Simulation summary

C₅H₁₆ClN₂O₄PPd (space group No. 2)
functional: r2SCAN+rVV10
electron DOS mass mde: 7.8 m_e
Nc at 300 K: 5.4e+20 cm⁻³
energy separation between the two lowest conduction bands: 0.01 eV
effective hole mass: 14 m_e
effective hole mass for density of states calculations: 9.3 m_e
effective density of states in the valence band at 300 K: 7.1e+20 cm⁻³

HgZnS₂ (space group No. 8)
functional: DFT-r2SCAN
electron DOS mass mde: 0.12 m_e
Nc at 300 K: 1e+18 cm⁻³
energy separation between the two lowest conduction bands: 1.42 eV
effective hole mass: 0.57 m_e
effective hole mass for density of states calculations: 0.89 m_e
effective density of states in the valence band at 300 K: 2.1e+19 cm⁻³

Cu₂CdGeTeS₃ (space group No. 8)
functional: DFT-r2SCAN
electron DOS mass mde: 0.12 m_e
Nc at 300 K: 1.1e+18 cm⁻³
energy separation between the two lowest conduction bands: 1.42 eV
effective hole mass: 0.74 m_e
effective hole mass for density of states calculations: 1.4 m_e
effective density of states in the valence band at 300 K: 4.3e+19 cm⁻³

K₂ErSbTe₄ (space group No. 10)
functional: r2SCAN+rVV10
electron DOS mass mde: 0.32 m_e
Nc at 300 K: 4.5e+18 cm⁻³
energy separation between the two lowest conduction bands: 0.65 eV
effective hole mass: 0.92 m_e
effective hole mass for density of states calculations: 2.9 m_e
effective density of states in the valence band at 300 K: 1.2e+20 cm⁻³

KIrBeH₆ (space group No. 149)
functional: DFT-r2SCAN
electron DOS mass mde: 1.4 m_e
Nc at 300 K: 4.2e+19 cm⁻³
energy separation between the two lowest conduction bands: 2.14 eV
effective hole mass: 1.5 m_e
effective hole mass for density of states calculations: 2.3 m_e
effective density of states in the valence band at 300 K: 8.5e+19 cm⁻³

C₂₆H₂₄Cl₂CoN₄O₈ (space group No. 2)
functional: r2SCAN+rVV10
electron DOS mass mde: 6.8 m_e
Nc at 300 K: 4.4e+20 cm⁻³
energy difference from the first conduction band to the next with the same spin: 0.00 eV
separation between the spin-up and spin-down conduction band minima: 0.01 eV
effective hole mass for density of states calculations: 11 m_e
effective density of states in the valence band at 300 K: 9.7e+20 cm⁻³

FrAcSe2 (space group R-3m)
functional: r2SCAN+rVV10
electron DOS mass mde: 1.2 m_e
Nc at 300 K: 3.4e+19 cm⁻³
energy separation between the two lowest conduction bands: 2.12 eV
effective hole mass: 1.5 m_e
effective hole mass for density of states calculations: 5.5 m_e
effective density of states in the valence band at 300 K: 3.2e+20 cm⁻³

Ca5CoO6 (space group C2/m)
functional: r2SCAN+U
electron DOS mass mde: 5.2 m_e
Nc at 300 K: 3e+20 cm⁻³
energy difference from the first conduction band to the next with the same spin: 0.93 eV
separation between the spin-up and spin-down conduction band minima: 1.12 eV
effective hole mass: 3.4 m_e
effective hole mass for density of states calculations: 2.7 m_e